* monoclinic InSc₂Lu₂N₅ in C2: DFT (r2SCAN) conventional cell volume (Z = 4) 500.6 Å³
* orthorhombic GeSi₂O₆ in C222: PET-MAD-S 1.6+D3(BJ) (machine-learned potential) unit cell volume (18 atoms) 259.8 Å³, volume per atom 14.43 Å³
* tetragonal SnMgDy in I4/mmm: DFT (r2SCAN) cell volume 304.3 Å³, number of formula units Z 4
* monoclinic Nb₂ScO₆ in P2₁: DFT (r2SCAN) volume of the conventional unit cell 214.4 Å³, number of atoms in the cell 18